| Compound | Symmetry | Theory | R at λ = 450 nm [%] | R at λ = 550 nm [%] | R at λ = 633 nm [%] | R at λ = 650 nm [%] |
|---|---|---|---|---|---|---|
| WNiB | No. 62 | r²SCAN | 51 | 54 | 56 | 57 |